Formula, Space group, Method, Remark, Energy of mixing from NbNi and VNi in the P4/nmm structure [meV/atom]
NbNi2V, "Imma, No. 74", LDA, doubtful: it includes the strain energy of another functional's geometry, 36.98